DFT results

MgCdSi2P4 [I-4, tetragonal] by PBEsol -> unit-cell volume 332.9 Å³, number of atoms in the cell 16
SrLa2Ti2O7 [I4/mmm] by r2SCAN -> cell volume 315.6 Å³, number of formula units Z 2
CaHg3 [Pm-3m] by r2SCAN -> cell volume (4 atoms) 101.0 Å³, volume per atom 25.25 Å³
Ga4AlN2Sb3 [R3m] by r²SCAN+SOC -> volume of the unit cell (hexagonal axes, 30 atoms) 642.2 Å³, volume per atom 21.41 Å³
L12 TiAl3 by LAK -> volume of the unit cell (Z = 1) 62.48 Å³, volume per atom 15.62 Å³
HfMn2As2 [I4/mmm, tetragonal] by r²SCAN+SOC -> cell volume V (Z = 2) 147.4 Å³, volume per atom 14.74 Å³
MgPd5Ga2 [Fmmm] by PET-OMat-S (machine-learned potential) -> volume of the unit cell 489.0 Å³, number of atoms in the cell 32
ordered Sn0.5Ge0.5Te [R-3m, rhombohedral] by PET-OMat-S (machine-learned potential) -> cell volume V (hexagonal axes, 12 atoms) 358.4 Å³